DFT results

Calculations on Ba2MnO4 [I4/mmm, tetragonal] (temp. 300 K) with r²SCAN+U yield a cutoff frequency for 50% of the phonon heat transport in 100 nm grains of 86 cm⁻¹ and a cutoff frequency for 90% of the phonon heat transport in 100 nm grains of 331 cm⁻¹.

With r²SCAN, we obtain for Ag2MnCr2S6 [C2/m, monoclinic] (temp. 600 K) a cutoff frequency for 50% of the phonon heat transport in 100 nm grains of 109 cm⁻¹ and a cutoff frequency for 90% of the phonon heat transport in 100 nm grains of 201 cm⁻¹.